Calculated properties

Formula	Space group	Case	Method	Remark	Result
Ag₂CuGeTe₄	I-42m	-	PET-OMat-S (machine-learned potential)	-	Voigt–Reuss–Hill shear modulus 12.65 GPa; Young's modulus E in the Hill approximation 34.66 GPa; elastic stiffness constant C11 51.82 GPa; elastic stiffness constant C12 37.05 GPa; elastic stiffness constant C13 40.66 GPa; elastic stiffness constant C33 61.47 GPa
CsVCl₆	C2/m	-	MS-B86bl	doubtful: it relaxed to a cell whose proportions differ from the given one's by over 8%	energy relative to the R-3m phase -0.68 meV per atom
RhPtZn₄	C2/m	-	r2SCAN	-	number of electrons in occupied 4d states per Rh atom 8.8; centroid of the occupied Rh 4d PDOS (E_F = 0) -2.31 eV; number of electrons in occupied 5d states per Pt atom 9.3; centroid of the occupied Pt 5d PDOS (E_F = 0) -3.54 eV; number of electrons in occupied 3d states per Zn atom 10; centroid of the occupied Zn 3d PDOS (E_F = 0) -7.60 eV
K2NaMnO4	Fddd	-	r²SCAN+U	-	elastic stiffness constant C11 65.5 GPa; elastic stiffness constant C12 26.0 GPa; elastic stiffness constant C13 31.5 GPa; elastic stiffness constant C22 83.1 GPa; elastic stiffness constant C23 34.7 GPa; elastic stiffness constant C33 61.9 GPa
CsFeO₂	Pbca	-	r²SCAN+U	-	shear elastic modulus 26 GPa; elastic modulus 68 GPa
Mn₃InAl₅	P4/nmm	-	r2SCAN	-	density ρ 4.95 g cm⁻³; energy relative to the most stable decomposition products 26 meV per atom; cohesive energy (E_coh) 3.56 eV/atom; total density of states (TDOS) at E_F 0.43 per eV per atom
BaPtGe	P213	electrons	r²SCAN + SOC	The undoped crystal's own electrons and holes change the coefficient by 10 μV/K or more up to 10²¹ per cm³ at 300 K, up to 10²¹ at 600 K and up to 10²¹ at 900 K, and the second set's often at heavier doping and lower temperature too. Those values, of which some even have their sign reversed, hang on the overlap, and on giving electrons and holes the same relaxation time. HSE06 gives these bands no gap	thermoelectric power at 900 K and a carrier density of 1e+18 cm⁻³ 16 μV K⁻¹; thermoelectric power at 900 K and a carrier density of 1e+19 cm⁻³ 16 μV K⁻¹; thermoelectric power at 900 K and a carrier density of 1e+20 cm⁻³ 15 μV K⁻¹; thermoelectric power at 900 K and a carrier density of 1e+21 cm⁻³ 10 μV K⁻¹
Cu₃AlS₄	I-42m	under uniaxial strain of +2.25% in the [001] direction	PBEsol	-	lowest zone-centre optic mode frequency (negative when imaginary) 94.62 cm⁻¹